Calculated properties

CuAu-I ordered InGaAs2, defect pair of the indium vacancy and the arsenic vacancy (V_In–V_As), an ordered alloy | HSE | (0/+) level relative to the valence band maximum: 0.10 eV | (0/+) level's depth below the conduction band minimum: 0.53 eV